Calculated properties

AuK5O2Te in P4/mmm (at 300 kelvin) was studied in r2SCAN+rVV10, where its phonon frequency below which 50% of the heat is carried equals 39 cm-1 and its phonon frequency below which 90% of the heat is carried equals 117 cm-1.
Within DFT-r2SCAN, NbHfSi in P4/nmm is found to have an average net Bader charge per Hf atom of 1.36 e, an average net Bader charge per Nb atom of 0.44 e and an average net Bader charge per Si atom of -1.80 e.
Within r2SCANh, SnCu2Tl2Te4 in Fmm2 is found to have a formation energy from the elements of -0.3 eV/atom.
Within r2SCAN+rVV10, Hf(10-11) [P6_3/mmc] on Cu2ZnSiTe4(103) [I-42m] (remark: this method failed a lab check: work of separation) is found to have an ideal work of separation of 2.62 J/m².
Within r2SCAN+rVV10, alpha-SnSe is found to have a calculated bandgap energy of 0.9 eV. When SnSe (Pnma) is measured, the band gap is 0.9 eV (approximate).
Zn on Mg's site in rutile MgF2 in P42/mnm was studied in r2SCAN with HSE06 band edges (remark: further charges may be stable), where its zero-phonon line energy E_ZPL for capture of an electron by the defect with charge +1 equals 7.34 eV, its relaxation energy for electron capture in charge state +1 equals 1.76 eV, its average phonon energy ⟨ħω⟩ for electron trapping at a defect of charge +1 equals 67 meV, its lower-bound Huang-Rhys factor for capture of an electron by the defect with charge +1 equals 26.4, its classical electron capture barrier for charge state +1 equals 4.42 eV and its emission peak energy for radiative electron capture in charge state +1 equals 5.58 eV.
La3Te5 in P6_3/mcm was studied in r2SCAN+rVV10, where its volume-specific absorption cross-section σ_abs/V of a small sphere in H₂O (400–700 nm) equals 6.8 μm²/μm³ and its volume-specific absorption cross-section σ_abs/V of a small sphere in H₂O (700–1350 nm) equals 5.3 μm²/μm³.
Within r2SCAN+rVV10, NpHg2O4 in P-1 is found to have an atomic volume of 16 Å^3/atom.